Computed values

PET-MAD-S 1.6 (machine-learned potential) gives monoclinic ZnBe₂S₃ [Cc] an isotropic shear modulus μ (Hill approximation) of 53.43 GPa, a Hill-averaged Young's modulus of 132.7 GPa, a VRH Poisson's ratio of 0.242, a polycrystalline longitudinal sound velocity of 7.108 km/s, a transverse wave speed c_T in a polycrystalline solid of 4.149 km/s and a Debye temperature (elastic) of 543.5 K.
SevenNet-l3i5 (machine-learned potential) gives Gd6Cu2ZnAg3 [I4mm] an isotropic shear modulus μ (Hill approximation) of 21.67 GPa, a Hill-averaged Young's modulus of 58.35 GPa, a C11 of 96.85 GPa, a C12 of 39.00 GPa, a C13 of 52.84 GPa and a C33 of 87.87 GPa.
HISS predicts that cubic NaPb₄B₃N₆ [Im-3m] has an isotropic shear modulus μ (Hill approximation) of 42.06 GPa, a Hill-averaged Young's modulus of 108.6 GPa, a C11 of 145.4 GPa, a C12 of 57.10 GPa, a C44 of 40.71 GPa and a VRH Poisson's ratio of 0.291.
PET-OMat-S (machine-learned potential) gives rhombohedral CoIrGe₂Si₂ [R-3m] an isotropic shear modulus μ (Hill approximation) of 35.45 GPa, a Hill-averaged Young's modulus of 98.22 GPa, a C11 of 177.2 GPa, a C12 of 105.2 GPa, a C13 of 136.6 GPa and a C33 of 194.6 GPa.
SevenNet-l3i5 (machine-learned potential) gives La2YTl3Se6 [C2/m] an isotropic shear modulus μ (Hill approximation) of 16.81 GPa, a Hill-averaged Young's modulus of 43.64 GPa, a maximum phonon frequency at Γ (simulation cell) of 145.2 cm-1, a LaTlSe₂–YTlSe₂ mixing energy (R-3m endmembers as reference) of 3.801 meV atom⁻¹, a VRH Poisson's ratio of 0.298 and a polycrystalline longitudinal sound velocity of 3.038 km/s.
r2SCAN predicts that Cu2CdZrTe4 [Aem2] (remark: doubtful: the cell is unstable against strain in DFT) has an isotropic shear modulus μ (Hill approximation) of 10.43 GPa, a Hill-averaged Young's modulus of 29.08 GPa, a VRH Poisson's ratio of 0.395, a polycrystalline longitudinal sound velocity of 3.226 km/s, a transverse wave speed c_T in a polycrystalline solid of 1.346 km/s and a Debye temperature (elastic) of 145.3 K.
PET-MAD-S 1.6 (machine-learned potential) gives Ca3Ag2Al [Cmmm] an isotropic shear modulus μ (Hill approximation) of 21.65 GPa, a Hill-averaged Young's modulus of 55.41 GPa, a VRH Poisson's ratio of 0.280, a polycrystalline longitudinal sound velocity of 4.216 km/s, a transverse wave speed c_T in a polycrystalline solid of 2.331 km/s and a Debye temperature (elastic) of 263.7 K.
PET-OMat-S (machine-learned potential) predicts that monoclinic Cd₄Zn₂Se₅Te [Cm] has an isotropic shear modulus μ (Hill approximation) of 17.72 GPa, a Hill-averaged Young's modulus of 47.05 GPa, a VRH Poisson's ratio of 0.328, a polycrystalline longitudinal sound velocity of 3.607 km/s, a transverse wave speed c_T in a polycrystalline solid of 1.827 km/s and a Debye temperature (elastic) of 199.0 K.
PET-MAD-S 1.6 (machine-learned potential) gives Ta10Ge7 [P-31m] an isotropic shear modulus μ (Hill approximation) of 88.94 GPa, a Hill-averaged Young's modulus of 226.7 GPa, a C11 of 304.3 GPa, a C12 of 121.2 GPa, a C13 of 90.63 GPa and a C33 of 294.3 GPa.
HSE12s gives trigonal MnNiS₂O₈ [P-3m1] an isotropic shear modulus μ (Hill approximation) of 44.03 GPa, a Hill-averaged Young's modulus of 115.5 GPa, a C11 of 207.1 GPa, a C12 of 91.12 GPa, a C13 of 61.86 GPa and a C33 of 122.6 GPa.
PET-OMat-S (machine-learned potential) gives cubic TiRuRhIn [F-43m] an isotropic shear modulus μ (Hill approximation) of 81.86 GPa, a Hill-averaged Young's modulus of 213.7 GPa, a C11 of 283.8 GPa, a C12 of 132.1 GPa, a C44 of 86.15 GPa and a VRH Poisson's ratio of 0.305.
PET-OMat-S (machine-learned potential) gives orthorhombic Mg₄Ce₂PtCu [Amm2] an isotropic shear modulus μ (Hill approximation) of 28.51 GPa, a Hill-averaged Young's modulus of 74.38 GPa, a maximum phonon frequency at Γ (simulation cell) of 257.7 cm-1, a VRH Poisson's ratio of 0.304, a polycrystalline longitudinal sound velocity of 4.165 km/s and a transverse wave speed c_T in a polycrystalline solid of 2.208 km/s.